Simulation summary

With HSE06+D3, we obtain for Mg2CdI6 [C2/m, #12] a shortest distance from Mg to its first shell of neighbours of 2.914 Å and a longest distance from Mg to its first shell of neighbours of 2.926 Å.